compound; space group; method; remark; result
MnZnO2; P-6m2; vdW-DF-cx; not the ground state; "cell volume 47.89 Å³; number of formula units Z 1"
stannite-type copper zinc tin selenide; -; PET-MAD-S 1.6 (machine-learned potential); -; "cell volume 370.8 Å³; number of atoms in the cell 16"
InGaO3; No. 161; PET-MAD-S 1.6 (machine-learned potential); -; "cell volume (hexagonal axes) 329.7 Å³; number of formula units Z 6"
CsSbO3; No. 221; DFT-r2SCAN; -; cell volume (5 atoms) 70.74 Å³